DFT results

At the MACE-MPA-0 (machine-learned potential) level, CsLaTe2O8 (P-3m1) shows a conventional cell volume (12 atoms) of 292.9 Å³.